First-principles data

| compound | method | remark | result |
|---|---|---|---|
| cubic Al(111) deposited on cubic YB12(100), coincidence cell 3 | r2SCAN+rVV10 | - | ideal work of separation 2.49 J m-2; smallest cross-interface atomic separation 2.14 Å; work function difference (Al minus YB12) -1.08 eV |
| orthorhombic NiB(010) deposited on cubic BN(100) | r2SCAN+rVV10 | this method failed a lab check: work of separation | ideal work of separation 1.67 J m-2 |